DFT results

- NdO(OH) (P21): the Bethe-Salpeter equation (on r²SCAN's bands) Bethe-Salpeter binding energy Eb of the first singlet exciton 0.444 eV, offset above S1 of the lowest singlet exciton that is not optically dark 0.000 meV